Simulation summary

Crystal, Space group, Case, Theory, Volume [Å³ per atom]
tetragonal P3SSc4, I4/mmm, -, r²SCAN, 18.5
trigonal Cu2PdTe6, P-31m, (0001)-plane biaxial strain: +0.5%, PBEsol, 23.2